First-principles data

Q: What does r2SCAN+rVV10 give for CsAg2ReBr8 in P-1?
A: The volume is 30.3 Å³/atom.

Task: estimate the HSE06 result for the (001) surface of Ag2Mg2SeO6 in C2/m (outermost layer a half layer of Ag, subsurface 3 O, from the bulk band edges).
Answer: surface electron affinity 1.53 eV

Task: estimate the r2SCAN+rVV10 result for ThTe2Br2 in C2/m.
Answer: mean Bader basin volume (Th) 21.8 Å³, mean Bader basin volume (Te) 40.5 Å³ and mean Bader basin volume (Br) 36.1 Å³

Q: What does r2SCAN give for Y2Si in Pnma?
A: The magnetisation is 0.28 T and the spin polarisation at Fermi level is -6 %.